Computed values

1. NbTaNa$_{6}$Se$_{8}$ (P$\bar{4}$): HSE06 calculated least direct gap 2.27 eV, density 4.09 g/cm³, energy above competing phases 2 meV/atom